formula, space group, system, functional, remark, result, expt.
AuPd5Te, P4/mmm, -, r²SCAN, -, ρλ along the worst axis 15.4 ×10⁻¹⁶ Ω m², -
Pt2PdB, Cmcm, -, r²SCAN, -, reflectivity for light of wavelength 450 nm 51 %; reflectivity for light of wavelength 550 nm 58 %; reflectivity for light of wavelength 633 nm 62 %; reflectivity for light of wavelength 650 nm 63 %, -
cubic SiC2N4(110)/tetragonal AgInSe2(101) interface, -, -, r2SCAN+rVV10 with HSE06 band edges, -, valence band offset ΔEv (positive if lower in the substrate) -1.45 eV; conduction band offset ΔEc (positive if lower in the substrate) 3.23 eV, -
Mg3S2Se, Immm, "(010) surface, 7.9 Å film", HSE06, -, surface energy 0.41 J/m^2, -
tetragonal Pt2Si(100) deposited on monoclinic ZrO2(111), -, -, r2SCAN+rVV10, -, shortest nearest-neighbor distance across the interface 1.70 angstrom; interface dipole 1.11 eV, -
UK2GeO6, P4_2/m, -, r²SCAN, -, C16 7.7 GPa, -
VNbSb4, Cm, "(010)-oriented surface, 3.6 Å thick film", HSE06, doubtful: it includes the strain energy of another functional's geometry, surface energy 0.88 J/m^2, -
ZnRuBaP, P4/nmm, -, r²SCAN, -, shortest Ru–P distance 2.32 angstrom; Zn–Zn nearest-neighbor distance 2.83 angstrom; shortest Ba–P distance 3.34 angstrom, -
In2Ag2SrBa, P-3m1, -, r²SCAN, -, shortest Ag–In distance 2.84 angstrom; shortest Sr–Ag distance 3.44 angstrom; shortest Ba–In distance 3.71 angstrom, -
VTl2F4, I4/mmm, -, r2SCAN+U, -, energy above the convex hull 31 meV per atom; D_calc 7.42 g/cc; SOC-corrected formation energy -2.340 eV per atom, -
AgBSe2, I-42d, -, PBEsol, doubtful, hole eff. mass (directional harmonic avg.) 0.327 mₑ, -
ZnAuLa, P6_3/mmc, -, r²SCAN, -, real part of the dielectric function at 633 nm -11; dielectric loss factor ε″ at 633 nm wavelength 11, -
Ag5LaTe4, Immm, -, r2SCAN+rVV10, -, average Bader charge of Ag 0.17 e; average Bader charge of La 1.71 e; average Bader charge of Te -0.64 e, -
Al2InP3, Imm2, at 4 gigapascals, GFN1-xTB (tight binding), -, volume 21.8 A^3/atom, -
InGa4As5, I-4m2, -, GW (G0W0@r2SCAN), -, computed bandgap energy 1.18 eV, "Ga0.8In0.2As (alloy, F-43m): band gap = 1.13 eV (film, 300 K, direct, epitaxial single crystal on (100) GaAs, n = 1e17 to 1e18 cm-3, electroreflectance)"
AlHgAsTe, Pmm2, -, r2SCANh, -, magnetic moment 0.00 μ_B/atom, -